{"formula": "C11H9F2NO3", "sg": "P21", "xc": "r2SCAN+rVV10", "N 2p electron count per atom (filled states)": 3.4, "centre of gravity of the occupied N 2p states with respect to the top of the valence band [eV]": -4.89, "F 2p electron count per atom (filled states)": 5.3, "centre of gravity of the occupied F 2p states with respect to the top of the valence band [eV]": -5.45}
{"formula": "IrPtGa₂", "sg": "P4/mmm, tetragonal", "xc": "DFT (r2SCAN)", "Ir 5d electron count per atom (filled states)": 8.1, "mean energy of the filled iridium 5d states measured from the Fermi level [eV]": -3.34, "Pt 5d electron count per atom (filled states)": 9.0, "mean energy of the filled platinum 5d states measured from the Fermi level [eV]": -4.06, "Ga 4s electron count per atom (filled states)": 1.0, "mean energy of the filled gallium 4s states measured from the Fermi level [eV]": -8.28}
{"formula": "Ni₉InGa₂", "sg": "P4/mmm, tetragonal", "xc": "DFT (r2SCAN)", "Ga 4s electron count per atom (filled states)": 1.3, "mean energy of the filled gallium 4s states measured from the Fermi level [eV]": -7.42, "Ga 4p electron count per atom (filled states)": 2.5, "mean energy of the filled gallium 4p states measured from the Fermi level [eV]": -4.33}
{"formula": "La₃Au₂Al₇", "sg": "R-3m, rhombohedral", "xc": "DFT (r2SCAN)", "Al 3p electron count per atom (filled states)": 2.2, "mean energy of the filled aluminum 3p states measured from the Fermi level [eV]": -3.07}
{"formula": "Ac₄Ir₂Se", "sg": "R-3m, rhombohedral", "xc": "r2SCAN+rVV10", "Se 4p electron count per atom (filled states)": 4.5, "mean energy of the filled selenium 4p states measured from the Fermi level [eV]": -3.53}
{"formula": "HfZrS₄", "sg": "C2/m, monoclinic", "xc": "r2SCAN+rVV10", "Hf 5d electron count per atom (filled states)": 2.6, "Zr 4d electron count per atom (filled states)": 2.6, "S 3p electron count per atom (filled states)": 4.6, "centre of gravity of the occupied S 3p states with respect to the top of the valence band [eV]": -2.35}
{"formula": "NbMo₇", "sg": "P4/mmm, tetragonal", "xc": "DFT (r2SCAN)", "Nb 4d electron count per atom (filled states)": 4.1, "mean energy of the filled niobium 4d states measured from the Fermi level [eV]": -2.62, "Mo 4d electron count per atom (filled states)": 5.1, "mean energy of the filled molybdenum 4d states measured from the Fermi level [eV]": -2.77}
{"formula": "TlSrUCl6", "sg": "P-31c", "xc": "r2SCAN+U", "Tl 6s electron count per atom (filled states)": 2.0, "centre of gravity of the occupied Tl 6s states with respect to the top of the valence band [eV]": -5.17, "Tl 6p electron count per atom (filled states)": 0.6, "U 6d electron count per atom (filled states)": 1.6, "U 5f electron count per atom (filled states)": 3.2, "centre of gravity of the occupied U 5f states with respect to the top of the valence band [eV]": -0.06}
{"formula": "HfSnO₃", "sg": "R-3, rhombohedral", "xc": "r2SCAN+rVV10", "Hf 5d electron count per atom (filled states)": 1.7, "centre of gravity of the occupied Hf 5d states with respect to the top of the valence band [eV]": -4.78, "Sn 5s electron count per atom (filled states)": 1.6, "centre of gravity of the occupied Sn 5s states with respect to the top of the valence band [eV]": -4.55, "Sn 5p electron count per atom (filled states)": 1.1, "centre of gravity of the occupied Sn 5p states with respect to the top of the valence band [eV]": -3.57}
{"formula": "BaLa₃Se₄", "sg": "Cmmm, orthorhombic", "xc": "r2SCAN+rVV10", "Ba 5p electron count per atom (filled states)": 6.0, "mean energy of the filled barium 5p states measured from the Fermi level [eV]": -14.08, "La 5d electron count per atom (filled states)": 2.1, "La 4f electron count per atom (filled states)": 0.2, "mean energy of the filled lanthanum 4f states measured from the Fermi level [eV]": -2.42, "Se 4p electron count per atom (filled states)": 4.7}
{"formula": "HfRuIrAl", "sg": "F-43m, cubic", "xc": "DFT (r2SCAN)", "Al 3p electron count per atom (filled states)": 2.2, "centre of gravity of the occupied Al 3p states with respect to the top of the valence band [eV]": -4.15}
{"formula": "Mn₃In₂Sb₃O₁₄", "sg": "C2/m, monoclinic", "xc": "r2SCAN+U", "Mn 3d electron count per atom (filled states)": 5.0, "centre of gravity of the occupied Mn 3d states with respect to the top of the valence band [eV]": -3.10, "In 5s electron count per atom (filled states)": 0.6, "centre of gravity of the occupied In 5s states with respect to the top of the valence band [eV]": -5.87, "In 5p electron count per atom (filled states)": 0.7, "centre of gravity of the occupied In 5p states with respect to the top of the valence band [eV]": -4.36}
{"formula": "LaY₂Sn₇", "sg": "Cmmm, orthorhombic", "xc": "DFT (r2SCAN)", "La 5d electron count per atom (filled states)": 2.6, "mean energy of the filled lanthanum 5d states measured from the Fermi level [eV]": -2.55, "La 4f electron count per atom (filled states)": 0.2, "mean energy of the filled lanthanum 4f states measured from the Fermi level [eV]": -1.48, "Y 4d electron count per atom (filled states)": 2.2, "mean energy of the filled yttrium 4d states measured from the Fermi level [eV]": -2.19}
{"formula": "A-type europia", "sg": "P-3m1, trigonal", "xc": "DFT (r2SCAN)", "Eu 5d electron count per atom (filled states)": 1.2, "centre of gravity of the occupied Eu 5d states with respect to the top of the valence band [eV]": -2.92, "Eu 4f electron count per atom (filled states)": 6.2, "centre of gravity of the occupied Eu 4f states with respect to the top of the valence band [eV]": -1.15, "O 2p electron count per atom (filled states)": 4.8, "centre of gravity of the occupied O 2p states with respect to the top of the valence band [eV]": -2.35}
{"formula": "WICl₃", "sg": "C2/m, monoclinic", "xc": "r2SCAN+U+rVV10", "W 5d electron count per atom (filled states)": 4.3, "centre of gravity of the occupied W 5d states with respect to the top of the valence band [eV]": -3.62, "I 5p electron count per atom (filled states)": 5.0, "centre of gravity of the occupied I 5p states with respect to the top of the valence band [eV]": -2.18, "Cl 3p electron count per atom (filled states)": 5.4, "centre of gravity of the occupied Cl 3p states with respect to the top of the valence band [eV]": -3.01}
{"formula": "lanthanum(III) sulfate (La₂(SO₄)₃)", "sg": "C2/c, monoclinic", "xc": "DFT (r2SCAN)", "O 2p electron count per atom (filled states)": 4.8, "centre of gravity of the occupied O 2p states with respect to the top of the valence band [eV]": -2.67}